Calculations on C$_{10}$H$_{10}$O$_5$Pb [P-1, #2] with r2SCAN+rVV10 yield a hole density-of-states effective mass of 2.4 m₀, an effective density of states at the valence band edge at 300 K of 9.2e+19 cm^-3 and a splitting of the top two valence bands of 0.21 eV.

With r2SCAN+rVV10, we obtain for AgAuBr2 [C2/m] a hole density-of-states effective mass of 1.1 m₀, an effective density of states at the valence band edge at 300 K of 2.7e+19 cm^-3 and a splitting of the top two valence bands of 0.26 eV.

Calculations on RhF$_4$ [P2$_1$/c, #14] with r2SCAN+rVV10 yield a hole density-of-states effective mass of 17 m₀, an effective density of states at the valence band edge at 300 K of 1.7e+21 cm^-3 and a VB1–VB2 splitting in the spin channel of the VBM of 0.00 eV.